crystal  space group  functional  remark  result
MgB16N16  P2/m  DFT-r2SCAN  -  conventional cell volume 685.7 Å³; number of formula units Z 2
Sr2AgSn3  Cm  DFT-r2SCAN  -  unit cell volume (12 atoms) 348.2 Å³
CoCu  P4/mmm  MEAM (force field)  -  unit cell volume (Z = 1) 23.30 Å³
Hf3Bi  P63/mmc  DFT-r2SCAN  -  unit cell volume (Z = 2) 178.3 Å³; volume per atom 22.29 Å³
CsCl-type CoFe  -  r2SCAN+rVV10  -  cell volume V (Z = 1) 22.66 Å³; volume per atom 11.33 Å³
MnFePd2  I4/mmm  r2SCAN-L  not the ground state  conventional cell volume (8 atoms) 117.3 Å³
PdIn2  I4/mcm  rSCAN  -  cell volume 246.8 Å³; number of atoms in the cell 12
Hf3Pb2C2  P-6m2  DFT-r2SCAN  -  unit cell volume 256.5 Å³; number of formula units Z 2
Ba2BiNbO6  P4/mmm  DFT-PBEsol  -  conventional cell volume 155.8 Å³; number of formula units Z 1
Ca2AgN  Cmcm  DFT-r2SCAN  -  conventional cell volume 322.7 Å³; number of formula units Z 4; volume per atom 20.17 Å³
CuNiMnSe3  P21/m  r2SCAN+rVV10  -  unit cell volume (Z = 2) 229.8 Å³
MgMnSeTe  Pmm2  DFT-r2SCAN  not the ground state  cell volume V (4 atoms) 116.9 Å³; volume per atom 29.23 Å³
InGa6As4Sb3  Cm  DFT-PBEsol  -  cell volume V 723.0 Å³; number of atoms in the cell 28; volume per atom 25.82 Å³
Mg3CdN2I2  Cmm2  DFT-PBEsol  -  volume of the conventional unit cell 352.5 Å³; number of formula units Z 2
RhH2  Pnnm  DFT-r2SCAN  -  cell volume V (6 atoms) 43.98 Å³
chalcopyrite CdGeP2  I-42d  DFT-r2SCAN  -  unit cell volume 359.2 Å³; number of atoms in the cell 16; volume per atom 22.45 Å³